{"formula": "Ba(NH3)2Br2", "sg": "R-3m", "xc": "r²SCAN+rVV10", "largest phonon frequency in the Brillouin zone [cm-1]": 3494, "highest zone-center longitudinal optical phonon frequency [cm-1]": 3492, "DOS-weighted average phonon frequency ωav [cm-1]": 1028, "Debye temperature ΘD based on the mean phonon frequency ⟨ω⟩ [K]": 1971, "maximum phonon gap width Δω_max [cm-1]": 1677, "zero-point vibrational energy [meV per atom]": 191.1}
{"formula": "C15H22N2", "sg": "P21", "xc": "HSE06", "computed band gap [eV]": 3.64}
{"formula": "8H-SiC", "sg": "P63mc", "case": "C vacancy, site 2b at 1/3 2/3 0.22", "xc": "DD-RSH-CAM", "double donor level (2+/1+) above Ev [eV]": 1.86, "double donor level (2+/1+) below Ec [eV]": 1.02, "donor level (1+/0) above Ev [eV]": 1.99, "donor level (1+/0) below Ec [eV]": 0.90}
{"formula": "PdAgZn2", "sg": "P4/mmm", "xc": "r2SCAN", "imaginary part of the dielectric constant due to interband transitions at 3 eV": 4.0, "imaginary part of the dielectric constant due to interband transitions at 5 eV": 5.6}
{"formula": "TiWGe", "sg": "P-62m", "xc": "HSE03", "near-Fermi-level density of states (DOS, window half-width ≈ 0.2 eV) [states/eV per atom]": 0.574}
{"formula": "Sn2Pb2S2TeSe", "sg": "Pm", "xc": "mBJ", "electron effective mass m* [m_e]": 0.29}
{"formula": "Nd2AlVO6", "sg": "P21/c", "xc": "r²SCAN+U", "electron effective mass along [010] [m_e]": 1.7, "electron effective mass me* along the a direction [m_e]": 4.0}
{"formula": "CsKOsO4", "sg": "I-4", "case": "fixed CsRbOsO4 cell", "xc": "MACE-MPA-0 (machine-learned potential)", "lowest optical phonon frequency at Γ (imaginary shown as negative) [cm-1]": 51.56}
{"formula": "ordered HgSe0.75Te0.25", "sg": "Pmm2", "xc": "HSE06", "computed band gap [eV]": 0.00}
{"formula": "ordered CdI0.5Br1.5", "sg": "C2/m", "xc": "r²SCAN+rVV10", "energy cost of exfoliation per unit area (ΔE_exf) [meV Å⁻²]": 11.3, "energy cost per atom of exfoliating a layer [meV per atom]": 54, "exfoliation energy E_exf referenced to a more stable stacking sequence [meV Å⁻²]": 11.6}
{"formula": "Si (111)–YCu5 interface", "xc": "r2SCAN", "energy per unit interface area [J m-2]": 0.44}
{"formula": "YTaO4", "sg": "P21/c", "case": "electron transport", "xc": "r²SCAN+SOC", "maximum power factor divided by relaxation time at 300 K [×10¹⁰ W/(m K² s)]": 20, "maximum power factor divided by relaxation time at 600 K [×10¹⁰ W/(m K² s)]": 38, "maximum power factor divided by relaxation time at 900 K [×10¹⁰ W/(m K² s)]": 49}
{"formula": "HfTe3", "sg": "P21/m", "xc": "optB86b-vdW", "volume per atom [Å³ per atom]": 28.7}
{"formula": "LaAu3Ga2", "sg": "C2/m", "xc": "r2SCAN", "heat of formation [eV/atom]": -0.60}
{"formula": "Pt2GeSi2", "sg": "P21/m", "xc": "r2SCAN", "computed band gap [eV]": 0.00}
{"formula": "LiYSeS", "sg": "R3m", "xc": "r2SCAN", "specific heat cv at 298 K [J g⁻¹ K⁻¹]": 0.453}